Simulation summary

* Ba2 Bi1 O4 (P1), oxygen vacancy (VO), crystallographic site 1a located at 0.66, 0.68, 0.86: r²SCAN with HSE06 band edges (remark: further charges may be stable) (0/2−) charge transition level above the VBM 0.60 eV, (0/2−) charge transition level below the CBM 0.06 eV
* calcite-type InBO3, native oxygen interstitial (O(i)): hybrid DFT (HSE06) (+/0) charge transition level above the VBM 0.79 eV, (+/0) charge transition level below the CBM 3.91 eV, (0/−) charge transition level above the VBM 2.81 eV, (0/−) charge transition level below the CBM 1.89 eV, (−/2−) charge transition level above the VBM 2.87 eV, (−/2−) charge transition level below the CBM 1.83 eV
* Al1 H6 K2 Li1 (R-3m), native potassium interstitial (K(i)): r²SCAN with HSE06 band edges (+/0) charge transition level above the VBM 3.59 eV, (+/0) charge transition level below the CBM 0.10 eV
* antifluorite Mg2Sn (Fm-3m), native tin interstitial (Sn(i)): DD-RSH-CAM (remark: further charges may be stable) (2+/+) charge transition level above the VBM 0.06 eV, (2+/+) charge transition level below the CBM 0.03 eV, (+/0) charge transition level above the VBM 0.09 eV, (+/0) charge transition level below the CBM 0.00 eV